Calculated properties

compound & symmetry & case & method & volume [Å³ per atom] \\
\hline
YCoB & P4/nmm, #129 & - & r²SCAN+rVV10 & 16 \\
Ti$_{2}$InC MAX phase & - & - & BLYP & 16 \\
Ca$_{2}$NiNbO$_{6}$ & P2$_{1}$/m, #11 & - & r²SCAN & 11 \\
Pb$_{2}$Sn$_{2}$S$_{3}$Te & Pmm2, #25 & ε_[100] = -1.2%, uniaxial & PBEsol & 27 \\
AuAsTe$_{4}$ & C2/m, #12 & - & r²SCAN & 27 \\
CeNpN$_{3}$ & Pnma, #62 & - & r²SCAN & 15 \\
HfMo2C3 & P-3m1 & - & PBEsol & 11 \\
CsRb$_{3}$Na$_{2}$P$_{2}$ & P3m1, #156 & - & SevenNet-l3i5 (machine-learned potential) & 36 \\